Calculated properties

1. Mg2VO3 (I4/mmm): DFT (r2SCAN) net magnetic moment μ 0.00 μB/atom
2. trigonal Ca2LuSe3 (P-3m1): DFT (r2SCAN) interband ε2 at 0.5 eV 0.00, interband ε2 at 0.75 eV 1.7, interband ε2 at 1 eV 19, interband ε2 at 1.25 eV 5.0, interband ε2 at 1.5 eV 2.2, interband ε2 at 2 eV 0.68
3. monoclinic CeRuSn (C2/m): DFT (r2SCAN) (remark: metallic, and in good metals electrons carry most of the heat) ratio of bulk to shear moduli (K/G) 2.03, vl 4.07 km s⁻¹, shear sound velocity 2.22 km s⁻¹, mean sound velocity vm 2.48 km s⁻¹, Debye temperature 260 K, κL,min 0.59 W/mK
4. β-In0.25Al0.75GaO3/β-Al0.75In0.5Ga0.75O3 interface grown on β-Al0.75In0.5Ga0.75O3(010): a dielectric-dependent hybrid with spin–orbit coupling (remark: this method failed a lab check: barrier for holes) barrier height for holes going from β-In0.25Al0.75GaO3 to β-Al0.75In0.5Ga0.75O3 0.00291 eV
5. monoclinic Ba6S5Se (C2/m), at T = 300 K: r²SCAN+rVV10 lattice thermal conductivity κL 5.4 W/mK, lattice thermal conductivity without isotope scattering 5.4 W/mK, lattice thermal conductivity κL for 100 nm grains 2.8 W/mK, phononic thermal diffusivity 4.5 mm²/s, heat capacity at constant volume (Cv) 1.20 MJ/(m³ K), anharmonic phonon line width in % of frequency (heat-capacity-weighted average) 2.2
6. orthorhombic AgNi2PdSn2 (Cmmm): MACE-MPA-0 (machine-learned potential) lowest zone-center optical phonon frequency (negative if imaginary) 34.98 cm^-1
7. tetragonal Ba5P2Pb (I4/mcm): r²SCAN+rVV10 E above hull 0.0 meV/atom, cohesive energy per atom 3.74 eV per atom, density ρ 5.19 g/cm^3, heat of formation with spin-orbit effects included -1.080 eV per atom
8. P4/nmm BaHfN2(001) on Cmc21 Cs2Se3(010): r²SCAN+rVV10 with HSE06 band edges barrier height for holes going from BaHfN2 to Cs2Se3 0.955 eV, barrier height for electrons going from Cs2Se3 to BaHfN2 1.46 eV